Q: What does HSE06 + spin-orbit coupling give for positive charge carriers (holes) in Cs₂KRhF₆ [Fm3̄m] (remark: The holes are so heavy that they may hop rather than move in bands, which the calculation assumes)?
A: The Seebeck coefficient at 600 K (doping 1e+18 per cm³) is 834 μV/K, the Seebeck coefficient at 600 K (doping 1e+19 per cm³) is 636 μV/K, the Seebeck coefficient at 600 K (doping 1e+20 per cm³) is 437 μV/K and the Seebeck coefficient at 600 K (doping 1e+21 per cm³) is 236 μV/K.